At the r2SCAN meta-GGA level, SrAu5 (F-43m, No. 216) shows a volume of the conventional unit cell of 492.1 Å³ and a number of formula units Z of 4.

At the r²SCAN+rVV10 level, S (sulphur) (Cc, No. 9) shows a volume of the conventional unit cell of 597.4 Å³ and a number of atoms in the cell of 20.

At the r2SCAN meta-GGA level, Sc2RuIn (Fm-3m) shows a volume of the conventional unit cell (16 atoms) of 304.2 Å³.

According to r2SCAN meta-GGA, Sc2Fe3Ge4 (Fmmm) has a volume of the conventional unit cell (Z = 4) of 558.4 Å³ and a volume per atom of 15.51 Å³.

According to SevenNet-l3i5 (machine-learned potential), KPS3 (Immm, No. 71) has a volume of the conventional unit cell of 567.4 Å³ and a number of formula units Z of 4.

According to r2SCAN meta-GGA, TiTa7 (I4/mmm, No. 139) has a volume of the conventional unit cell of 287.4 Å³ and a number of formula units Z of 2.

At the MACE-MPA-0 (machine-learned potential) level, TiRuO3 (R3c, No. 161) shows a volume of the conventional unit cell (hexagonal axes, Z = 6) of 313.2 Å³.

At the r2SCAN meta-GGA level, Mn7S3Te4 (Imm2, No. 44) (remark: not the ground state) shows a volume of the conventional unit cell (Z = 2) of 774.3 Å³.